Calculated properties

CaTiPt$_6$ in P4/mmm, tetragonal was studied in PET-OMat-S (machine-learned potential), where its atomic volume equals 16.2 Å^3/atom.

Within Boltzmann equation in the hybrid HSE06, PbSnIr2O6 in P63/m (temperature: 300) is found to have a direction-averaged lattice thermal conductivity κ$_{lat}$ at 300 K from the HSE06 phonon BTE of 11.02 W/m-K, a phonon thermal conductivity κ$_{ph}$ at 300 K in the direction of poorest heat conduction, calculated with HSE06 of 2.61 W/m-K, a lattice thermal conductivity anisotropy κ$_{max}$/κ$_{min}$ at 300 K (HSE06) of 5.8, a mode-averaged phonon linewidth normalized by frequency at 300 K with the HSE06 hybrid functional of 0.9 % and a ratio of coherences' conductivity κ$_C$ to total lattice thermal conductivity at 300 K (Boltzmann equation, HSE06) of 3.31 %.

Sr2CeO4 in Pbam (at 600 K) was studied in r2SCAN, where its lattice thermal conductivity along the a axis within a single 100 nm grain equals 2.1 W/m-K, its phonon thermal conductivity in the b direction inside one 100 nm grain equals 2.1 W/m-K and its intragrain lattice thermal conductivity along c for a grain size of 100 nm equals 3.2 W/m-K.

Within r2SCAN, SrLa2Ga6 in P6/mmm is found to have an ε$_2$ at 0.5 eV excluding the intraband (Drude) term of 30, an ε$_2$ at 0.75 eV excluding the intraband (Drude) term of 23, an ε$_2$ at 1 eV excluding the intraband (Drude) term of 21, an ε$_2$ at 1.25 eV excluding the intraband (Drude) term of 18, an ε$_2$ at 1.5 eV excluding the intraband (Drude) term of 23 and an ε$_2$ at 2 eV excluding the intraband (Drude) term of 12.

Within r2SCAN, BaPt$_2$S$_3$ in P4$_1$2$_1$2, tetragonal (at 600 K) is found to have a frequency ω at which the normalized cumulative κ$_L$ reaches 50% of 40 cm^-1 and a frequency ω at which the normalized cumulative κ$_L$ reaches 90% of 370 cm^-1.

AlB$_2$ (aluminum diboride) in P6/mmm, hexagonal (+1% uniaxial strain along [0001]) was studied in HSE06, where its lowest optical phonon frequency at Γ (imaginary shown as negative) equals 290.6 cm^-1.

A neutral O vacancy in Sr2FeO3F in P4/nmm (site 4f at 0.75 0.25 0.25, O-rich) was studied in r2SCAN+U, where its change in total magnetic moment equals 0.0 μ_B.

Pb$_2$ZnFeO$_6$ in R3, rhombohedral was studied in r2SCAN+U, where its atomic volume equals 12.4 Å^3/atom.

CuZn11Ga17 in Cm was studied in r2SCAN, where its avg. Bader vol. (Cu) equals 14.2 Å^3, its avg. Bader vol. (Zn) equals 15.3 Å^3 and its avg. Bader vol. (Ga) equals 17.8 Å^3.

CoPt$_3$O$_6$ in Cmmm, orthorhombic (at 600 K) was studied in r2SCAN+U, where its lattice thermal conductivity (k$_L$) equals 13 W/m-K, its κ$_L$ (isotopically pure) equals 13 W/m-K, its lattice thermal conductivity of a polycrystal with 100 nm grains equals 8.1 W/m-K, its lattice thermal diffusivity α$_L$ equals 3.9 mm²/s, its isochoric volumetric heat capacity equals 3.38 MJ/(m³ K) and its heat-capacity-weighted phonon–phonon linewidth in per cent of frequency equals 2.1.

HoSeF in Pnma was studied in r2SCAN, where its static dielectric constant ε$_0$ equals 12.5.

Ti6NiAl in Pm-3 (+0.5% biaxial strain in the (001) plane) was studied in r2SCAN, where its atomic volume equals 15.8 Å^3/atom.

Within HSE06 with spin–orbit coupling, holes in Ag2HgSnTe3S in Cm is found to have a thermopower S with 1e+18 carriers/cm³ at 600 K of 449 μV/K, a thermopower S with 1e+19 carriers/cm³ at 600 K of 344 μV/K, a thermopower S with 1e+20 carriers/cm³ at 600 K of 190 μV/K and a thermopower S with 1e+21 carriers/cm³ at 600 K of 97 μV/K.

CsReBr$_4$ in Pbca, orthorhombic was studied in r2SCAN+rVV10, where its elastic modulus c$_{11}$ equals 13.6 GPa, its elastic modulus c$_{12}$ equals 10.4 GPa, its elastic modulus c$_{13}$ equals 9.1 GPa, its elastic modulus c$_{22}$ equals 19.5 GPa, its elastic modulus c$_{23}$ equals 5.3 GPa and its elastic modulus c$_{33}$ equals 21.9 GPa.

Within r2SCAN, Mg$_2$ScNbO$_6$ in R3, rhombohedral (at 300 K) is found to have a median free path of the heat carriers of 50 nm, a median group velocity v$_g$ of the heat carriers of 4.3 km s⁻¹ and a median lifetime of the phonons responsible for heat conduction of 9.3 ps.

Within HSE06 with r2SCAN's spin-orbit shift, monolayer MoTe$_2$ stacked on monolayer MgPSe$_3$ is found to have a calculated bandgap of the bottom layer of 3.039 eV and a calculated bandgap of the top layer of 1.367 eV.